Computed values

compound	space group	observed	method	heat capacity at constant pressure at room temperature (r2SCAN) [J/(mol K)]
BSiY	P-6m2, hexagonal	-	r²SCAN, quasi-harmonic to first order, at constant pressure	60.0
Ca2BeSi2O7	P-421m	-	r²SCAN, quasi-harmonic to first order, at constant pressure, with the electrons' part, if any	198
ErEu3Ga2	Pmc21, orthorhombic	-	r²SCAN, quasi-harmonic to first order, at constant pressure, with the electrons' part, if any	153.6
B4DyW	Pbam, orthorhombic	-	r²SCAN, quasi-harmonic to first order, at constant pressure, with the electrons' part, if any	99.6
BiNi4Pb3Zr4	P-43m, cubic	-	r²SCAN, quasi-harmonic to first order, at constant pressure, with the electrons' part, if any	292
IrSbS	Pca21	-	r²SCAN, quasi-harmonic to first order, at constant pressure, with the electrons' part, if any	68.4
NiO5SiSr2	P4/mmm, tetragonal	-	r²SCAN, quasi-harmonic to first order, at constant pressure, with the electrons' part, if any	179.1
ZrMoP	P-62m	-	r²SCAN, quasi-harmonic to first order, at constant pressure	68.1
Ca4Ge3N8Ti	P-4, tetragonal	-	r²SCAN, quasi-harmonic to first order, at constant pressure, with the electrons' part, if any	301
Ca2Si	Fm-3m	-	r²SCAN, quasi-harmonic to first order, at constant pressure	71.4
La4PdTl12	Im-3m, cubic	-	r²SCAN, quasi-harmonic to first order, at constant pressure, with the electrons' part, if any	442
Zr3Nb2Ge3B	P63/mcm	-	r²SCAN, quasi-harmonic to first order, at constant pressure, with the electrons' part, if any	205.2
B2Nb4SSn	P-6m2, hexagonal	-	r²SCAN, quasi-harmonic to first order, at constant pressure	167.2
Dy2Ga5Pd3	Ibam, orthorhombic	-	r²SCAN, quasi-harmonic to first order, at constant pressure, with the electrons' part, if any	247
sulvanite-type Cu3TaS4	P-43m	-	r²SCAN, quasi-harmonic to first order, at constant pressure, with the electrons' part, if any	183.2
AcB2C2	P4/mbm, tetragonal	-	r²SCAN, quasi-harmonic to first order, at constant pressure	73.5
MoP3	Pnma, orthorhombic	-	r²SCAN, quasi-harmonic to first order, at constant pressure, with the electrons' part, if any	86.0
cubic K2LiAlF6	Fm-3m	-	r²SCAN, quasi-harmonic to first order, at constant pressure	221
BaMgO5Tb2	Immm, orthorhombic	-	r²SCAN, quasi-harmonic to first order, at constant pressure, with the electrons' part, if any	189.9
Ag2GeO3	P212121, orthorhombic	-	r²SCAN, quasi-harmonic to first order, at constant pressure, with the electrons' part, if any	122.4
YAB (YAl3(BO3)4)	R32	heat capacity 274 J/(mol K) (single crystal, 298 K)	r²SCAN, quasi-harmonic to first order, at constant pressure, with the electrons' part, if any	294
Cu6P2S	I4/mmm, tetragonal	-	r²SCAN, quasi-harmonic to first order, at constant pressure, with the electrons' part, if any	223.2
AlOsTa	P4/nmm, tetragonal	-	r²SCAN, quasi-harmonic to first order, at constant pressure, with the electrons' part, if any	69.6